First-principles data

Compound  Space group  System  Functional  Remark  Result  observed
C30H28S2  P-1  -  r²SCAN+rVV10  -  hole mass (at 3° from a) 1.1 m_e; hole mass (at 4° from b) 23 m_e  -
C3H10CdNO7P  Cc  -  r²SCAN+rVV10  -  field gradient Vzz (P) 1.13 ×10²¹ V/m²; field gradient's asymmetry (P) 0.89  -
C4H6AgF6N2Sb  P2_1/c  121Sb Mössbauer effect  r²SCAN+rVV10  -  isomer shift against InSb (Sb) 9.80 mm/s; quadrupole coupling (Sb) 0.83 mm/s; field gradient Vzz (Sb) -1.88 ×10²¹ V/m²; field gradient's asymmetry (Sb) 0.16  -
alpha-SrSiO3  C2/c  -  AM05  -  theoretical least direct gap 4.86 eV  -
BaZn2(PO4)2  P2_1/c  -  r²SCAN  without LO-TO splitting  highest zone-center phonon 1125 cm-1  -
SrPdZn2  R-3m  -  r²SCAN  -  mean Bader charge (Sr) 1.38 e; mean Bader charge (Pd) -1.08 e; mean Bader charge (Zn) -0.15 e  -
Ag3Cu3P2S8  P1  -  r²SCAN  -  mean Bader basin volume (Ag) 20.7 Å³; mean Bader basin volume (Cu) 13.8 Å³; mean Bader basin volume (P) 11.2 Å³; mean Bader basin volume (S) 22.7 Å³  -
CaLaPtCu  F-43m  -  r²SCAN  -  mean Bader basin volume (Ca) 13.7 Å³; mean Bader basin volume (La) 22.1 Å³; mean Bader basin volume (Pt) 32.1 Å³; mean Bader basin volume (Cu) 23.3 Å³  -
Zr6O11(010) slab  Pmm2  top layer Zr3O5, then Zr3O6 and, on the other side, top layer Zr3O6, then Zr3O5  r²SCAN  -  mean surface energy 1.41 J/m²; filled surface states above valence top 0.20 eV; mean tensile surface stress averaged over directions 1.7 N/m  -
MgNi4Si6  I-42m  -  r²SCAN  -  mean interband ε2 from 800 to 2500 nm 44  -
Sb2Se3  P2_1/m  -  r²SCAN+rVV10  -  formation energy -0.25 eV/atom  Sb2Se3 (Pnma): formation enthalpy = -127.7 kJ/mol, or -0.2647 eV/atom (298 K)
Sc5Ti  Cmmm  -  r²SCAN  -  states at the Fermi level per eV per atom of its element (Sc 3d) 0.78; states at the Fermi level per eV per atom of its element (Ti 3d) 0.74  -
monolayer GeSe on Pt3Sn(111)  -  -  r²SCAN+rVV10  the sheet didn't stay whole  unrelaxed work of separation 1.92 J/m²; spacing 2.59 Å; work function of the contact 5.25 eV; change of vacuum level on adding the sheet -0.464 eV  -
MnFePtNi5  Amm2  using the MnFeCoNi5 cell parameters  PBEsol  -  magnetic moment 1.15 μB/atom  -
UAsP  P4/nmm  -  r²SCAN  -  states at Fermi level with spin-orbit coupling 0.47 per eV per atom  -
RuSn2  I4/mcm  +1.6% isotropic strain within the (100) plane  PBEsol  -  lowest optical phonon at the zone centre (negative if imaginary) 75.56 cm⁻¹  -
ScRuB4  Cmmm  -  r²SCAN  -  electrons per atom (filled shells, Sc 3d) 1.7; band centre from the Fermi level (filled shells, Sc 3d) -3.45 eV; electrons per atom (filled shells, Ru 4d) 7.0; band centre from the Fermi level (filled shells, Ru 4d) -3.52 eV; electrons per atom (filled shells, B 2p) 2.5; band centre from the Fermi level (filled shells, B 2p) -5.03 eV  -
CaLaMnMoO6  Pc  -  r²SCAN+U  -  mean spins with what they induce (Mn) 5 μB; mean spins with what they induce (Mo) 1 μB  -
InBiSe2(11-20) slab  R3m  8.4 Å slab  HSEsol  -  theoretical smallest direct gap 1.839 eV  -
Li3LaY2Se6  C2/m  -  r²SCAN  -  field gradient Vzz (La) 3.09 ×10²¹ V/m²; field gradient's asymmetry (La) 0.13; quadrupole coupling size (La) 15.4 MHz; highest NQR line (La) 3.30 MHz; field gradient Vzz (Y) 0.46 ×10²¹ V/m²; field gradient's asymmetry (Y) 0.27  -
Ba3V2O8  R-3m  -  r²SCAN with HSE06 band edges  only lower bounds  n type limit below conduction band -0.10 eV  -
La6WO12  R-3  O-site N, 18f site at (0.04, 0.86, 0.89)  HSE06  -  transition level above valence band (+3/+2) 0.80 eV; transition level below conduction band (+3/+2) 3.77 eV  -
TiAlB4  Immm  -  r²SCAN  -  interband ε2 (0.5 eV) 18; interband ε2 (0.75 eV) 15; interband ε2 (1 eV) 13; interband ε2 (1.25 eV) 17; interband ε2 (1.5 eV) 20; interband ε2 (2 eV) 18  -
AgCd2InS4  I-42m  -  PBEsol  -  lattice constant a 5.823 Å; lattice constant c 11.48 Å; density 4.912 g/cm³; mean distance to the nearest neighbour 2.492 Å  -